CeTeCl [Pnma] by r2SCAN+rVV10 -> V_zz(Te) -7.63 ×10²¹ V/m², asymmetry parameter of the electric field gradient at Te 0.16, V_zz(Cl) 3.38 ×10²¹ V/m², asymmetry parameter of the electric field gradient at Cl 0.29, unsigned quadrupole coupling constant (QCC) of Cl 6.67 MHz, maximum chlorine nuclear quadrupole resonance (NQR) frequency 3.38 MHz
AlIrHf [Pnma] by DFT-r2SCAN -> unsigned quadrupole coupling constant (QCC) of Al 5.36 MHz, maximum aluminum nuclear quadrupole resonance (NQR) frequency 1.53 MHz
Gd2Ba3O7 [I4/mmm] by DFT-r2SCAN -> μ_0M 0.65 T, spin polarization at the Fermi level 100 %
AlIrFeZr [F-43m], for T = 600 K by DFT-r2SCAN -> cubic anharmonic force as a percentage of the harmonic force at classical thermal displacements 14, four-phonon percentage of the total scattering rate of heat-carrying phonons 5, percent of lattice heat conduction due to interband phonon tunneling 2
InVO4 (indium orthovanadate) [I4_1/a], strained +3% in shear between [100] and [001] by DFT-HSE06 -> calculated band-gap energy 3.20 eV
AlNi5Te2 [I4/mmm] by r2SCAN+rVV10 -> 450 nm reflectance 58 %, 550 nm reflectance 61 %, 633 nm reflectance 61 %, 650 nm reflectance 61 %
InMgSc2 [Pmmm] by DFT-r2SCAN -> formation energy from the elements -0.32 eV atom⁻¹
Al6P3As2Sb [Pmm2] by DFT (LDA) -> calculated band-gap energy 0.72 eV